First-principles data

yttrium scandium tantalum oxide (YScTa2O8) (P2), -0.75% biaxial strain in the (010) plane / r²SCAN / calculated direct band gap: 4.737 eV